First-principles data

formula, space group, case, functional, volume [Å³ per atom]
Ag2Pd5Nb, No. 139, -, DFT (r2SCAN), 15.7
CsPbO6I, P312, at 20 GPa, CHGNet 0.3.0 (machine-learned potential), 14.3